Computed values

scandium tantalum niobium oxide Sc$_2$TaNbO$_8$ [Pnc2], at 12 gigapascals / r2SCAN (remark: doubtful) / direction-averaged hole mass m$_h$ (harmonic mean): 0.911 m0
magnesium zirconium titanium nitride Mg$_3$Zr$_2$TiN$_6$ [C2/m] / r2SCAN-L / direction-averaged hole mass m$_h$ (harmonic mean): 0.499 m0 / E$_{mix}$ (ref. MgTiN$_2$ and MgZrN$_2$, both R$\bar{3}$m): 21.42 meV/atom
GeAsSe [Pnna] / r2SCAN+D3(BJ) (remark: doubtful) / direction-averaged hole mass m$_h$ (harmonic mean): 0.764 m0
Bi2TaAsO8 [P2/c] / r2SCAN / direction-averaged hole mass m$_h$ (harmonic mean): 0.958 m0
Ga5PSb4 [I-4] / LDA / direction-averaged hole mass m$_h$ (harmonic mean): 0.066 m0
Bi$_2$Te$_2$O$_7$ [C2/m] / r2SCAN (remark: doubtful) / direction-averaged hole mass m$_h$ (harmonic mean): 1.492 m0
rubidium magnesium cadmium fluoride Rb$_2$MgCdF$_6$ [Fm$\bar{3}$m], (001)-plane biaxial strain: +1% / PBEsol (remark: doubtful: two programs disagree under PBEsol) / direction-averaged hole mass m$_h$ (harmonic mean): 7.032 m0
MgZnI2 [P63/mmc] / r2SCAN / direction-averaged hole mass m$_h$ (harmonic mean): 1.149 m0